{"compound": "hexagonal CaPdTe (calcium palladium telluride)", "space_group": "P6₃/mmc, hexagonal", "system": "hole-type charge carriers", "method": "r2SCAN + spin-orbit coupling", "remark": "The undoped crystal's own electrons and holes change the coefficient by 10 μV/K or more up to 10¹⁸ per cm³ at 300 K, up to 10¹⁹ at 600 K and up to 10²⁰ at 900 K, and the second set's often at heavier doping and lower temperature too. Those values hang on the gap, and on giving electrons and holes the same relaxation time. r2SCAN usually makes a gap too narrow. HSE06 gives these bands a gap of 0.14 eV", "peak thermoelectric power factor per relaxation time at 300 K for a thermopower magnitude of 100 μV/K or more [×10¹⁰ W/(m K² s)]": 3.6, "peak thermoelectric power factor per relaxation time at 900 K for a thermopower magnitude of 100 μV/K or more [×10¹⁰ W/(m K² s)]": 22}
{"compound": "La2WN4", "space_group": "Fddd", "system": "holes", "method": "HSE06 + spin-orbit coupling", "(S²σ/τ)_max at T = 300 K [×10¹⁰ W/(m K² s)]": 17, "(S²σ/τ)_max at T = 600 K [×10¹⁰ W/(m K² s)]": 35, "(S²σ/τ)_max at T = 900 K [×10¹⁰ W/(m K² s)]": 43}